DFT results

Calculations on Na2PbRhF8 [P2/m] with r2SCAN meta-GGA yield an E_above_hull of 39 meV/atom, a cohesion energy of 3.84 eV/atom, a mass density of 4.72 g cm⁻³ and a formation energy with SOC of -2.359 eV/atom.
With r²SCAN+rVV10, we obtain for CdHgS2 [Pnma, orthorhombic] an E_above_hull of 92 meV/atom, a cohesion energy of 2.48 eV/atom, a mass density of 6.51 g cm⁻³ and a formation energy with SOC of -0.425 eV/atom.
Calculations on FrP [P212121, orthorhombic] with r²SCAN+rVV10 yield an E_above_hull of 18 meV/atom, a mass density of 5.81 g cm⁻³ and a formation energy with SOC of -0.504 eV/atom.
With r²SCAN+rVV10, we obtain for Ga2TlLiCl8 [R-3, rhombohedral] an E_above_hull of 0.0 meV/atom, a cohesion energy of 3.25 eV/atom, a mass density of 3.59 g cm⁻³ and a formation energy with SOC of -1.524 eV/atom.
Calculations on K2VTe3O12 [R-3m] with r2SCAN meta-GGA yield an E_above_hull of 2 meV/atom, a cohesion energy of 4.19 eV/atom, a mass density of 4.61 g cm⁻³ and a formation energy with SOC of -1.550 eV/atom.
With r2SCAN meta-GGA, we obtain for TiCaNa2O4 [I-42m, tetragonal] an E_above_hull of 83 meV/atom, a cohesion energy of 5.25 eV/atom and a mass density of 2.68 g cm⁻³.
Calculations on hexaindium heptasulfide [P21/m, monoclinic] with r2SCAN meta-GGA yield an E_above_hull of 23 meV/atom, a cohesion energy of 3.40 eV/atom and a mass density of 4.98 g cm⁻³.
Calculations on AuSr4 [I4/m, tetragonal] with r2SCAN meta-GGA yield an E_above_hull of 60 meV/atom, a cohesion energy of 2.42 eV/atom, a mass density of 4.19 g cm⁻³ and a formation energy with SOC of -0.305 eV/atom.
With r²SCAN+U+rVV10, we obtain for VHg3O2F6 [C2/m, monoclinic] an E_above_hull of 0.0 meV/atom, a mass density of 7.87 g cm⁻³ and a formation energy with SOC of -1.885 eV/atom.
With r²SCAN+U, we obtain for MoMg3Cs2F12 [C2/m, monoclinic] an E_above_hull of 36 meV/atom and a mass density of 3.86 g cm⁻³.
With r²SCAN+rVV10, we obtain for CeBr3Cl [Imma, orthorhombic] an E_above_hull of 78 meV/atom, a cohesion energy of 3.85 eV/atom and a mass density of 4.12 g cm⁻³.
Calculations on Rb2O2F2 [P21/c, monoclinic] with r2SCAN meta-GGA yield an E_above_hull of 49 meV/atom, a cohesion energy of 3.36 eV/atom and a mass density of 3.00 g cm⁻³.